Simulation summary

Compound  Symmetry  Theory  Remark  Result
rhombohedral Li2Ag2Sn  R-3m, #166  r²SCAN  -  total spin moment per formula unit 0.00 μB
RbNbTe2  P63/mmc  r²SCAN  -  magnetic moment per formula unit 0.00 μB
tetragonal MgCoZn  P4122, #91  r²SCAN  -  net moment 0.00 μB/formula unit
tetragonal HfFeNi6  P4/mmm, #123  r²SCAN  another spin order may be lower  magnetic moment 5.22 μB per formula unit
orthorhombic KNOF2  Pnma, #62  r²SCAN  -  total magnetic moment per formula unit 0.00 μB
CsSeS3  P1  r2SCAN+rVV10  -  magnetic moment 0.00 μB/formula unit
tetragonal Ta3NbSe2  P4mm, #99  vdW-DF-cx  -  total spin moment 0.00 μB/formula unit
orthorhombic Rb2AgVSe4  Fddd, #70  r2SCAN+rVV10  -  magnetic moment 0.00 μB/formula unit
Cd3SeO6  R3  r²SCAN  -  net magnetic moment per formula unit 0.00 μB
monoclinic Se2Br  Cm, #8  r2SCAN+D4  -  total spin moment 0.00 μB/formula unit
triclinic Lu2Cr3O12  P1, #1  r2SCAN+U  -  net magnetic moment 0.00 μB per formula unit
CsMgCl3  P63/mmc  r2SCAN+rVV10  -  total spin moment 0.00 μB/formula unit